Calculated properties

B2 NiGa (Pm-3m) (compare: structure) was studied in PBEsol against the same structure, where its energy in PBEsol above the lower structure in its try's report equals 17 meV per atom.